crystal; symmetry; method; result
Pd4Au3; Immm, no. 71; r²SCAN; "elastic stiffness constant C11 237 GPa; elastic stiffness constant C12 161 GPa; elastic stiffness constant C13 121 GPa; elastic stiffness constant C22 190 GPa; elastic stiffness constant C23 168 GPa; elastic stiffness constant C33 218 GPa"
Pr4Mg7Ge6; C2/m, no. 12; r²SCAN; "elastic stiffness constant C11 126 GPa; elastic stiffness constant C12 36.3 GPa; elastic stiffness constant C13 24.1 GPa; elastic stiffness constant C22 128 GPa; elastic stiffness constant C23 37.5 GPa; elastic stiffness constant C33 122 GPa"
SbO(PO4); P212121; r²SCAN; "elastic stiffness constant C11 193 GPa; elastic stiffness constant C12 38.2 GPa; elastic stiffness constant C13 65.0 GPa; elastic stiffness constant C22 90.6 GPa; elastic stiffness constant C23 69.5 GPa; elastic stiffness constant C33 145 GPa"
Ti3Ru2Au; P4/mmm, no. 123; r²SCAN; "elastic stiffness constant C11 341 GPa; elastic stiffness constant C12 106 GPa; elastic stiffness constant C13 161 GPa; elastic stiffness constant C33 231 GPa; elastic stiffness constant C44 77.9 GPa; elastic stiffness constant C66 64.4 GPa"